DFT results

Crystal, Space group, Theory, Remark, Result
CdTh5Se4, R-3m, r2SCAN+rVV10, -, net magnetic moment 0.00 μB/formula unit
NbOF2, C2, r2SCAN+D4, -, net magnetic moment 0.00 μB per formula unit
Cu2NiAl, P4/mmm, r2SCAN, -, total spin moment 0.00 μB/formula unit
LaMn3Rh4O12, Im-3, r2SCAN+U, -, magnetic moment 0.00 μB per formula unit
ErCuSb2, P4/nmm, r2SCAN, 4f moments left out, net moment 0.00 μB per formula unit
BiCu3O2(SeO3)2Cl francisite, -, revPBE+D3, in its own antiferromagnetic order, total spin moment 0.00 μB/formula unit
Ca4GeSi3, Pmm2, r2SCAN, -, magnetic moment per formula unit 0.00 μB
Fe3Au3O8, R32, PBEsol, another spin order may be lower, net moment 8.11 μB/formula unit